- RbDyMo2O8 in P-3m1: r2SCAN (remark: 4f levels left out) computed Eg 4.48 eV
- Sn2HfSe5S in Cm: HSEsol computed Eg 0.81 eV
- Ni3B in Cmcm, (100) facet, t_film = 5.4 Å: HSEsol computed Eg 0.00 eV [observed: bulk Ni3B (Pnma): band gap = 0 eV (a metal, no gap)]
- InGaO3 in R3c: PBE0 computed Eg 4.13 eV [observed: InGaO3 (β-Ga2O3 type, C2/m): band gap = 3.3 eV (approximate)]
- C24H30Ho2O18P6 in P-1: HSE06 (remark: 4f levels left out) computed Eg 4.91 eV
- CaBi in P4/mmm: r²SCAN+rVV10 computed Eg 0.00 eV
- CaAgInF6 in P42nm: HSE06 computed Eg 4.01 eV
- GeBiSbTe4, nanosheet: SCAN computed Eg 0.41 eV
- MgCd5S3Te3 in P3m1: TPSSh computed Eg 0.88 eV
- PdAsS in Pmn2_1: HSE06 computed Eg 0.00 eV
- CdZn6O7 in R3m: HSE06 computed Eg 1.64 eV
- Au2Cu in I4/mmm: optB88-vdW (remark: doubtful: it relaxed to a cell whose proportions differ from the given one's by over 8%) computed Eg 0.00 eV
- Ag2MgMnCl6 in R3: HSE06 computed Eg 4.39 eV
- LaCuAuGaGe in P-4m2, 2 + 2 superlattice: HSE06 computed Eg 0.00 eV
- KRbTl2O2 in Cm, (010) in-plane biaxial strain of -2.4%: EV93 computed Eg 1.54 eV
- C2H4P4 in Cc: HSE06+D3(BJ) computed Eg 1.83 eV
- C5H7N3O2 in P-1: HSE06 computed Eg 5.17 eV
- CaAlO(BO3) in Ccc2: HSE06 computed Eg 6.59 eV
- CsRb3I8 in Cm: HSE06 computed Eg 1.69 eV
- HfAuZn2 in F-43m: SCAN computed Eg 0.00 eV
- NbP2 in C2/m, (110) facet, t_film = 9.0 Å: HSE06 computed Eg 0.00 eV
- Fr2K(CO3)2 in C2/m: HSE06 computed Eg 0.07 eV
- Cs4Ni2Te5S in Pm: HSE06 computed Eg 1.48 eV
- AuZn5Ga4 in R-3m: r2SCAN computed Eg 0.00 eV